Calculated properties

r2SCAN+U predicts that monoclinic MnNiBa2ClF7 (P21/m) has a magnetic transition temperature from mean-field theory (MFT) of 131 K and a paramagnetic Curie–Weiss temperature of -93 K.
r2SCAN+U+rVV10 gives orthorhombic TiBrCl2 (Amm2) a magnetic transition temperature from mean-field theory (MFT) of 619 K, a paramagnetic Curie–Weiss temperature of -459 K, a magnon bandwidth of 361 meV and a maximum magnon propagation speed of 160 km/s.